Computed values

Crystal & Space group & Theory & Density ρ [g/cc] & Crystal binding energy relative to isolated atoms [eV/atom] \\
\hline
BaK$_{2}$O$_{2}$ & I-42d & r2SCAN & 3.37 & 3.62 \\